| Formula | Symmetry | Case | expt. | Functional | Remark | Result |
|---|---|---|---|---|---|---|
| Cr5Al4Si | P4/mmm, tetragonal | - | - | SevenNet-0 (machine-learned potential) | - | wavenumber of the lowest-lying optical phonon at the Brillouin zone centre (negative if imaginary) 85.34 cm-1 |
| NdNiSb2 | P4/nmm | - | - | r2SCAN | - | unscreened plasma energy of the conduction electrons 3.86 eV; smallest principal Drude plasma energy ħω_p 2.21 eV; energy of the lowest-lying plasmon 15.62 eV; −Re(ε)/Im(ε) at a wavelength of 633 nm 0.06; percentage of solar radiation absorbed by an opaque slab 42 %; T_vis of a 10 nm film 35 % |
| CaIn2Se4 | Fd-3m | - | - | DD-RSH-CAM | - | calculated band gap 2.14 eV |
| YNi2In (10-10) surface | P63/mmc, hexagonal | t_film = 7.5 Å | - | HSE12s | doubtful: it includes the strain energy of another functional's geometry | E_surf 1.58 J m-2 |
| C2H6ClN5O4 | P-1, triclinic | - | - | r2SCAN+rVV10 | - | density of states effective mass for electrons 7.9 m₀; effective density of states for electrons at room temperature 5.6e+20 per cm³; gap to the next-higher conduction band 0.01 eV; effective hole mass 18 m₀; density of states effective mass of holes 14 m₀; valence-band effective DOS at room temperature 1.3e+21 per cm³ |
| CoRuGaSi | F-43m, cubic | - | - | HSE06 | - | maximum absolute local magnetic moment on Co (atomic-sphere integration) 1.26 μB; maximum absolute local magnetic moment on Ru (atomic-sphere integration) 0.16 μB |
| Ba9Sc2Si6O24 | R-3, rhombohedral | - | - | r2SCAN | - | distance to the convex hull 0.0 meV/atom; cohesive energy (E_coh) 6.32 eV/atom; density 5.03 g cm⁻³ |
| CmMnAsO | P4/nmm, tetragonal | - | - | r2SCAN shifted to the HSE06 gap | - | calculated blueshift of the absorption onset from the bandgap 0.11 eV; direct optical absorption onset E_onset at 10 μm⁻¹ 2.42 eV; α at 589 nm (direct transitions only) 6.8 per μm; ideal solar cell efficiency for a 0.5 μm thick absorber with direct absorption only 28.0 % |
| Nb4Ru5Zn (101) surface | P4/mmm, tetragonal | t_film = 12.3 Å | - | PBEsol | - | average DOS within approximately ±0.2 eV of the Fermi level 0.627 states/eV per atom |
| WCo7 | Fm-3m, cubic | - | - | r2SCAN | - | W-site μ_spin magnitude (incl. SOC) 0.38 μB; net spin moment with SOC 8.84 μB per formula unit |
| Nb5Ru6Sb | Immm, orthorhombic | - | - | r2SCAN | - | V/N 15.8 A^3/atom |
| Ta2V3Si | P63/mmc, hexagonal | - | - | r2SCAN | - | shear modulus 77 GPa; elastic modulus 205 GPa |
| HfB4O8 (012) surface | Pnma, orthorhombic | - | - | r2SCAN | - | E_surf 0.92 J m-2 |
| HfTi2Ag3 | P4/mmm | on the lattice of HfTi2Zn3 | - | HSE06 | - | average DOS within approximately ±0.2 eV of the Fermi level 0.424 states/eV per atom; degree of spin polarisation around EF -11.21 %; maximum local spin moment 1.006 μB |
| YNi6P4 | P-6m2, hexagonal | - | - | r2SCAN | - | single-crystal elastic constant C11 271 GPa; single-crystal elastic constant C12 139 GPa; single-crystal elastic constant C13 128 GPa; single-crystal elastic constant C33 299 GPa; single-crystal elastic constant C44 65.9 GPa |
| Ta2WSiC4 | P3m1, trigonal | under biaxial strain of -1.6% in the (0001) plane | - | PBEsol | - | average DOS within approximately ±0.2 eV of the Fermi level 0.487 states/eV per atom; E(ε) − E(0) 6.671 meV/atom; ⟨σ∥⟩ (tension positive) -5.509 GPa |
| 2H-molybdenum diselenide | - | - | band gap 1.1 eV (n-type) | HSE06 | - | calculated band gap 1.47 eV |
| SrLa2Al3O9 | P-3m1, trigonal | - | - | r2SCAN | - | density 6.01 g cm⁻³; signed distance to the hull of all other phases (positive above) 25 meV/atom; cohesive energy (E_coh) 6.43 eV/atom; DOS at the Fermi level 0.36 per eV per atom |
| Sc3Pt2Sn3 (10-10) surface | P-62m, hexagonal | t_film = 6.4 Å | - | r2SCAN | - | WF 3.92 eV |
| tetragonal BiOI (001)/tetragonal LaOBr (001) heterostructure | - | - | - | r2SCAN+rVV10 with HSE06 band edges | - | Ev(BiOI) - Ev(LaOBr) 0.475 eV; Ec(BiOI) - Ec(LaOBr) -2.54 eV |
| half-Heusler HfCoSb | F-43m | - | - | r2SCAN | - | high-frequency relative permittivity 16.3; ε_ion 8.03; optical refractive index 4.03; linear birefringence 0.000; optical reflectivity at photon energies below Eg 0.363; electronic dipole polarizability 10.9 Å³ per formula unit |
| PbCdSn2S4 | C2/m, monoclinic | - | - | LDA | doubtful: it includes the strain energy of another functional's geometry | heat of formation -0.55 eV/atom |
| PtCrTe4 | P2/m, monoclinic | - | - | r2SCAN+rVV10 | - | plasma frequency 3.23 eV; RMS Fermi velocity 5.70 ×10⁵ m/s; figure of merit ρ0λ 28.8 ×10⁻¹⁶ Ω m²; ħω_p,min 2.48 eV; ωp,max 3.85 eV; ρλ product along the best axis 20.8 ×10⁻¹⁶ Ω m² |
| TaRh2Au | Pmmn | - | - | r2SCAN | - | real permittivity ε′ at 633 nm 9.7; imaginary permittivity ε″ at 633 nm 28 |